Computed values

Compound; Space group; Case; Functional; Remark; Result
HfTeSe; C2/m, #12; -; r2SCAN+rVV10; -; "rms displacement at 298 K (Se, a) 0.103 Å; rms displacement at 298 K (Se, b) 0.085 Å; rms displacement at 298 K (Se, c) 0.093 Å"
Ta₆MoIr; I4/mmm, #139; -; r²SCAN; metallic, and in good metals electrons carry most of the heat; "bulk over shear modulus 2.23; longitudinal sound speed 4.76 km/s; transverse sound speed 2.52 km/s; mean sound speed 2.82 km/s; Debye temperature 326 K; minimum lattice thermal conductivity 0.82 W/(m K)"
monolayer MoSe2 on Ta(111); -; -; r2SCAN+rVV10 with HSE06 band edges; this method failed a lab check: a barrier's change between two contacts, against spectra; "electron barrier 0.726 eV; hole barrier 1.08 eV"
BaNiO2; Cmcm; -; r²SCAN; -; "Frohlich mass (hole) 2.2 m_e; Frohlich mass (electron) 1.6 m_e"
Ta2GaC; P63/mmc; at 15 GPa; PBEsol; -; density of states within about 0.2 eV of the Fermi level 0.341 states/eV per atom
amorphous GeSiO4 on Si; -; -; r²SCAN; "a learned potential made the glass; this method failed its lab check"; "insulator density 2.996 g/cm³; insulator's optical permittivity 2.359"
Sr₃Co₂O₄Cl₂; I4/mmm, #139; -; r2SCAN+U and HSE06; -; "strongest infrared line 310 cm-1; strongest infrared line's intensity 2555 km/mol; total infrared intensity 5664 km/mol; highest polar longitudinal frequency 593 cm-1"
C₁₀H₁₀Cl₂ZnN₆O₂; P1̄, #2; -; r2SCAN+D3(BJ)-ATM; -; formation energy -0.33 eV per atom